First-principles data

| Crystal | Space group | Method | Calculated density [g cm⁻³] | Decomposition energy ΔEd (compound minus competing phases) [meV atom⁻¹] | Atomization energy per atom [eV atom⁻¹] |
|---|---|---|---|---|---|
| Hf2(CN2)N2 | Immm, #71 | r²SCAN | 6.85 | -46 | 6.94 |